First-principles data

compound  space group  functional  isochoric heat capacity (50 K) [J/(mol K)]  isochoric heat capacity (100 K) [J/(mol K)]  isochoric heat capacity (200 K) [J/(mol K)]  isochoric heat capacity (298 K) [J/(mol K)]  isochoric heat capacity (600 K) [J/(mol K)]  isochoric heat capacity (1000 K) [J/(mol K)]
NbRh₃  Pm-3m  r2SCAN  20.8  61.6  87.6  94.0  98.4  99.2
Ba₂SeF₂  I4/mmm  r2SCAN+rVV10  44.5  83.0  110.0  117.5  123.0  124.0